First-principles data

crystal  space group  method  remark  result  experiment
rhombohedral Ge2VSe4  R-3m  r²SCAN+rVV10  -  E_above_hull 41 meV/atom; atomisation energy per atom 3.90 eV/atom; total density of states (TDOS) at E_F 0.31 per eV per atom; Sommerfeld parameter γ from the bare DOS at E_F 5.11 mJ/(mol K²); ρ_calc 5.52 g/cm^3  -
cubic RuPtCuSi  F-43m  r²SCAN  -  E_above_hull 87 meV/atom; atomisation energy per atom 5.51 eV/atom; total density of states (TDOS) at E_F 0.33 per eV per atom; Sommerfeld parameter γ from the bare DOS at E_F 3.08 mJ/(mol K²); ρ_calc 12.56 g/cm^3; energy of formation including the spin-orbit interaction -0.365 eV/atom  -
hexagonal V3Ni12Al  P-6m2  r²SCAN  -  E_above_hull 13 meV/atom; atomisation energy per atom 4.86 eV/atom; total density of states (TDOS) at E_F 0.52 per eV per atom; Sommerfeld parameter γ from the bare DOS at E_F 19.7 mJ/(mol K²); ρ_calc 8.43 g/cm^3  -
Th6AsP2S3  C2/m  r²SCAN  -  E_above_hull 6 meV/atom; atomisation energy per atom 6.39 eV/atom; total density of states (TDOS) at E_F 0.55 per eV per atom; Sommerfeld parameter γ from the bare DOS at E_F 15.5 mJ/(mol K²); ρ_calc 9.11 g/cm^3; energy of formation including the spin-orbit interaction -1.871 eV/atom  -
orthorhombic MgTa5Ru6  Immm  r²SCAN  -  E_above_hull 39 meV/atom; atomisation energy per atom 7.03 eV/atom; total density of states (TDOS) at E_F 0.79 per eV per atom; Sommerfeld parameter γ from the bare DOS at E_F 22.3 mJ/(mol K²); ρ_calc 13.72 g/cm^3; energy of formation including the spin-orbit interaction -0.436 eV/atom  -
calciborite (CaB2O4)  Pccn  r²SCAN  -  heat capacity at constant volume (50 K) 9.1 J/(mol K); heat capacity at constant volume (100 K) 32.2 J/(mol K); heat capacity at constant volume (200 K) 70.7 J/(mol K); heat capacity at constant volume (298 K) 98.0 J/(mol K); heat capacity at constant volume (600 K) 142.1 J/(mol K); heat capacity at constant volume (1000 K) 161.0 J/(mol K)  CaB2O4 (Pbcn): heat capacity 103.98 J/(mol K) (single crystal, 298 K)
amorphous Ba-doped ZrO2 (14 cation % Ba)  -  r²SCAN+rVV10  a learned potential made the glass  vibrational entropy at 300 K 2.44 k_B per atom; vibrational zero-point energy 65.0 meV/atom  -
orthorhombic Pd2P  Pnma  r²SCAN  -  E_above_hull 66 meV/atom; atomisation energy per atom 4.30 eV/atom; total density of states (TDOS) at E_F 0.47 per eV per atom; Sommerfeld parameter γ from the bare DOS at E_F 3.30 mJ/(mol K²); ρ_calc 9.25 g/cm^3  -
trigonal TlRaIO6  P312  r²SCAN  -  vibrational entropy S_vib at T = 50 K 36.0 J/(mol K); vibrational entropy S_vib at T = 100 K 83.7 J/(mol K); vibrational entropy S_vib at T = 200 K 162.9 J/(mol K); vibrational entropy S_vib at T = 298 K 226.8 J/(mol K); vibrational entropy S_vib at T = 600 K 363.6 J/(mol K); vibrational entropy S_vib at T = 1000 K 472.5 J/(mol K)  -
tetragonal VPt4Zn3  P4/mmm  r²SCAN  -  E_above_hull 9 meV/atom; atomisation energy per atom 4.61 eV/atom; total density of states (TDOS) at E_F 0.35 per eV per atom; Sommerfeld parameter γ from the bare DOS at E_F 6.64 mJ/(mol K²); ρ_calc 14.97 g/cm^3; energy of formation including the spin-orbit interaction -0.609 eV/atom  -
TaVFe4  F-43m  r²SCAN  -  E_above_hull 100 meV/atom; atomisation energy per atom 5.23 eV/atom; total density of states (TDOS) at E_F 0.89 per eV per atom; Sommerfeld parameter γ from the bare DOS at E_F 12.60 mJ/(mol K²); ρ_calc 9.78 g/cm^3; energy of formation including the spin-orbit interaction -0.018 eV/atom  -
cubic CaCl2  Fm-3m  PET-OMAD-S (machine-learned potential)  -  lowest zone-centre optic mode frequency (negative when imaginary) 158.0 cm-1; mean linear expansion coefficient α at 300 K 27.16 ×10⁻⁶ K⁻¹; Grüneisen parameter at 300 K 2.116; heat capacity C_p at 300 K 75.12 J/(mol K); entropy at 298.15 K 107.43 J/(mol K)  CaCl2 (Pnnm): linear thermal expansion coefficient 22.3 10⁻⁶/K (300 to 463 K), heat capacity 72.63 J/(mol K) (298 K), standard entropy 104.6 J/(mol K)
VSi4C5  R3m  PBEsol+DMFT  -  electronic specific-heat coefficient γ 12.67 mJ/(mol K²)  -
orthorhombic AlB4P4Sb  Imm2  PBEsol  -  lowest zone-centre optic mode frequency (negative when imaginary) 106.6 cm-1; mean linear expansion coefficient α at 300 K 2.307 ×10⁻⁶ K⁻¹; Grüneisen parameter at 300 K 0.448; heat capacity C_p at 300 K 173.5 J/(mol K); entropy at 298.15 K 158.7 J/(mol K)  -
Ti  Im-3m  PBEsol+DMFT  -  electronic specific-heat coefficient γ 7.075 mJ/(mol K²)  Ti (P63/mmc): Sommerfeld coefficient 3.32 mJ/(mol K²) (normal state, low-temperature specific heat)
hexagonal Hf2S  P6_3/mmc  r²SCAN  -  vibrational entropy S_vib at T = 50 K 9.3 J/(mol K); vibrational entropy S_vib at T = 100 K 32.4 J/(mol K); vibrational entropy S_vib at T = 200 K 71.1 J/(mol K); vibrational entropy S_vib at T = 298 K 97.8 J/(mol K); vibrational entropy S_vib at T = 600 K 147.9 J/(mol K); vibrational entropy S_vib at T = 1000 K 185.7 J/(mol K)  -
tetragonal Li2EuGeS4  I-42m  r²SCAN  -  heat capacity at constant volume (50 K) 44.0 J/(mol K); heat capacity at constant volume (100 K) 97.6 J/(mol K); heat capacity at constant volume (200 K) 155.2 J/(mol K); heat capacity at constant volume (298 K) 176.8 J/(mol K); heat capacity at constant volume (600 K) 193.6 J/(mol K); heat capacity at constant volume (1000 K) 197.6 J/(mol K)  -
monoclinic Mg17CuZn11  Cm  r²SCAN  -  E_above_hull 38 meV/atom; atomisation energy per atom 1.77 eV/atom; total density of states (TDOS) at E_F 0.32 per eV per atom; Sommerfeld parameter γ from the bare DOS at E_F 21.8 mJ/(mol K²); ρ_calc 3.80 g/cm^3  -
monoclinic K2(H6TeO6)(SeO4)  C2/c  r²SCAN  -  vibrational entropy S_vib at T = 50 K 46 J/(mol K); vibrational entropy S_vib at T = 100 K 122 J/(mol K); vibrational entropy S_vib at T = 200 K 254 J/(mol K); vibrational entropy S_vib at T = 298 K 360 J/(mol K); vibrational entropy S_vib at T = 600 K 602 J/(mol K); vibrational entropy S_vib at T = 1000 K 812 J/(mol K)  -
cubic Ni3FeSe4  P-43m  r²SCAN  -  E_above_hull 37 meV/atom; atomisation energy per atom 3.92 eV/atom; total density of states (TDOS) at E_F 0.53 per eV per atom; Sommerfeld parameter γ from the bare DOS at E_F 9.92 mJ/(mol K²); ρ_calc 5.86 g/cm^3  -
tetragonal SrPdF4  I4/mcm  r²SCAN  -  vibrational entropy S_vib at T = 50 K 14.4 J/(mol K); vibrational entropy S_vib at T = 100 K 49.2 J/(mol K); vibrational entropy S_vib at T = 200 K 113.4 J/(mol K); vibrational entropy S_vib at T = 298 K 162.6 J/(mol K); vibrational entropy S_vib at T = 600 K 259.2 J/(mol K); vibrational entropy S_vib at T = 1000 K 333.6 J/(mol K)  -
tetragonal RuPdPt2  P4/mmm  r²SCAN  -  E_above_hull 8 meV/atom; atomisation energy per atom 5.47 eV/atom; total density of states (TDOS) at E_F 1.24 per eV per atom; Sommerfeld parameter γ from the bare DOS at E_F 11.72 mJ/(mol K²); ρ_calc 16.86 g/cm^3; energy of formation including the spin-orbit interaction -0.035 eV/atom  -
cubic HfTi3N4  Pm-3m  r²SCAN  -  E_above_hull 37 meV/atom; atomisation energy per atom 6.85 eV/atom; total density of states (TDOS) at E_F 0.41 per eV per atom; Sommerfeld parameter γ from the bare DOS at E_F 7.68 mJ/(mol K²); ρ_calc 7.76 g/cm^3; energy of formation including the spin-orbit interaction -1.899 eV/atom  -
CaZrPd2  P4/mmm  PBEsol+DMFT  -  electronic specific-heat coefficient γ 6.128 mJ/(mol K²)  -
orthorhombic Pt3B  Imm2  r²SCAN  -  E_above_hull 60 meV/atom; atomisation energy per atom 5.99 eV/atom; total density of states (TDOS) at E_F 0.41 per eV per atom; Sommerfeld parameter γ from the bare DOS at E_F 3.88 mJ/(mol K²); ρ_calc 18.34 g/cm^3; energy of formation including the spin-orbit interaction -0.144 eV/atom  -
tetragonal Ba2CuAuO4  P4/mmm  r²SCAN  -  heat capacity at constant volume (50 K) 53.6 J/(mol K); heat capacity at constant volume (100 K) 105.6 J/(mol K); heat capacity at constant volume (200 K) 156.0 J/(mol K); heat capacity at constant volume (298 K) 176.0 J/(mol K); heat capacity at constant volume (600 K) 192.8 J/(mol K); heat capacity at constant volume (1000 K) 196.8 J/(mol K)  -
BaCuSn4  Cmcm  r²SCAN  -  E_above_hull 99 meV/atom; atomisation energy per atom 3.42 eV/atom; total density of states (TDOS) at E_F 0.41 per eV per atom; Sommerfeld parameter γ from the bare DOS at E_F 5.76 mJ/(mol K²); ρ_calc 6.97 g/cm^3; energy of formation including the spin-orbit interaction -0.252 eV/atom  -
orthorhombic Sc6Fe2Zn  Immm  r²SCAN  -  E_above_hull 70 meV/atom; atomisation energy per atom 3.97 eV/atom; total density of states (TDOS) at E_F 0.89 per eV per atom; Sommerfeld parameter γ from the bare DOS at E_F 18.81 mJ/(mol K²); ρ_calc 4.10 g/cm^3  -
Sr7CaN3  P3m1  r²SCAN+rVV10  -  E_above_hull 40 meV/atom; atomisation energy per atom 3.33 eV/atom; total density of states (TDOS) at E_F 0.28 per eV per atom; Sommerfeld parameter γ from the bare DOS at E_F 7.3 mJ/(mol K²); ρ_calc 3.31 g/cm^3  -
Ba2Cu7Al12  P-6  r²SCAN  -  E_above_hull 89 meV/atom; atomisation energy per atom 3.74 eV/atom; total density of states (TDOS) at E_F 0.33 per eV per atom; Sommerfeld parameter γ from the bare DOS at E_F 16.2 mJ/(mol K²); ρ_calc 4.81 g/cm^3  -
tetragonal Ti10VBi5  I422  r²SCAN  -  E_above_hull 49 meV/atom; atomisation energy per atom 4.12 eV/atom; total density of states (TDOS) at E_F 0.73 per eV per atom; Sommerfeld parameter γ from the bare DOS at E_F 27.7 mJ/(mol K²); ρ_calc 8.41 g/cm^3; energy of formation including the spin-orbit interaction -0.151 eV/atom  -
orthorhombic RuIn2  Fddd  r²SCAN  -  lowest zone-centre optic mode frequency (negative when imaginary) 41.99 cm-1; mean linear expansion coefficient α at 300 K 12.84 ×10⁻⁶ K⁻¹; Grüneisen parameter at 300 K 2.244; heat capacity C_p at 300 K 74.07 J/(mol K); entropy at 298.15 K 114.12 J/(mol K)  -